Li4FeP6O18 [#1] | r2SCAN+U | unit-cell volume (29 atoms): 368.0 Å³
TiReSn2S8 [#12] | DFT-r2SCAN | unit-cell volume (24 atoms): 532.7 Å³
TiSi2 [#181] | DFT-PBE | unit-cell volume: 127.7 Å³ | number of formula units Z: 3
Xe [#225] | r2SCAN+D3(BJ) | unit-cell volume: 244.9 Å³ | number of atoms in the cell: 4